Simulation summary

AgIn (#187)
functional: PET-MAD-S 1.6 (machine-learned potential)
unit cell volume (Z = 1): 41.30 Å³

Co<sub>2</sub>NI (#156)
functional: PBE
remark: doubtful
unit cell volume: 62.87 Å³
number of atoms in the cell: 4

rucklidgeite (PbBi<sub>2</sub>Te<sub>4</sub>)
functional: GFN1-xTB (tight binding)
unit cell volume (hexagonal axes): 636.5 Å³
number of formula units Z: 3
volume per atom: 30.31 Å³

CsKHf2Te4 (Pm)
functional: PET-OMat-S (machine-learned potential)
unit cell volume (8 atoms): 266.9 Å³

BaAgPS<sub>4</sub> (#82)
functional: r²SCAN
unit cell volume (14 atoms): 353.2 Å³

PdCoNi<sub>6</sub> (#166)
functional: PBEsol
unit cell volume (hexagonal axes, Z = 3): 266.0 Å³

Be2O(NO3)2 (Pa-3)
functional: HSE06
unit cell volume: 440.4 Å³
number of formula units Z: 4

LaZnIn (#12)
functional: PBEsol
unit cell volume: 292.4 Å³
number of formula units Z: 4